When Au5Si3 [P4/mmm] is calculated with DFT (PBEsol), the formation energy is 0.11 eV/atom.

We ran DFT (r2SCAN) on Eu3Os4Ge13 [Pm-3n] and found that its formation energy is -0.24 eV/atom.

We ran DFT (r2SCAN) on Ca3Pd2Au [Cmmm] and found that its formation energy is -0.72 eV/atom.

When Rh2SnBi [P21/c] is calculated with DFT (r2SCAN), the formation energy is -0.35 eV/atom.

When NaCu2PSe4 [I-42m] is calculated with r2SCAN+D3(BJ), the formation energy is -0.41 eV/atom.

When NbPd [P4/nmm] is calculated with DFT (r2SCAN), the formation energy is -0.30 eV/atom.

We ran r2SCAN+rVV10 on KNa2BiI6 [C2] and found that its formation energy is -1.11 eV/atom.

When FrKNaAuTe2 [P3m1] is calculated with BEEF-vdW, the formation energy is -0.79 eV/atom.

We ran r2SCAN+rVV10 on Cs4NpO5 [I4] and found that its formation energy is -2.32 eV/atom.

When La3CoAg [C2/m] is calculated with DFT (r2SCAN), the formation energy is -0.08 eV/atom.

When V5Ge3 [I4/mcm] is calculated with DFT (PBEsol), the formation energy is -0.44 eV/atom. Experiment gives it a formation enthalpy of -331.8 kJ/mol (tetragonal, 298 K).

We ran DFT (r2SCAN) on CaCuTeO5 [C2/c] and found that its formation energy is -1.61 eV/atom.